orthorhombic MoGeSi (Fmm2)
functional: DFT (PBEsol)
unit cell volume: 505.4 Å³
number of formula units Z: 12

rhombohedral WRu3Si4 (R3)
functional: r2SCAN+SOC
unit cell volume (hexagonal axes, Z = 3): 319.9 Å³

tetragonal FeZn2Ag (P4/mmm)
functional: DFT (PBEsol)
unit cell volume: 54.32 Å³
number of formula units Z: 1

orthorhombic AgPdPb8 (C222)
functional: DFT (PBEsol)
unit cell volume: 548.4 Å³
number of formula units Z: 2

orthorhombic ordered ScZr1.5Ti1.5P2 (Pmm2)
functional: r2SCAN meta-GGA
unit cell volume: 205.2 Å³
number of atoms in the cell: 12

tetragonal ordered Cd0.8Hg0.2Se (I-4m2)
functional: r2SCAN meta-GGA
unit cell volume: 579.8 Å³
number of atoms in the cell: 20

orthorhombic PdNiSi2 (Pmc21)
functional: PET-MAD-S 1.6 (machine-learned potential)
unit cell volume: 106.4 Å³
number of atoms in the cell: 8

rhombohedral (NH4)2CdW6(S2)6S2Cl12 (R-3)
functional: HSE06+D3
unit cell volume (hexagonal axes): 2608 Å³
number of formula units Z: 3

tetragonal platinum monosulfide (P42/mmc)
functional: DFT (PBEsol)
unit cell volume: 73.03 Å³
number of atoms in the cell: 4

tetragonal Pd2AgZn (P4/mmm)
functional: r2SCAN+rVV10
unit cell volume: 59.00 Å³
number of formula units Z: 1
volume per atom: 14.75 Å³

Sr2PdPt3In4 (P-4m2)
functional: r2SCAN meta-GGA
unit cell volume: 234.4 Å³
number of formula units Z: 1

tetragonal tungsten digermanide (I4/mmm)
functional: HSE06 hybrid DFT
unit cell volume: 89.63 Å³
number of formula units Z: 2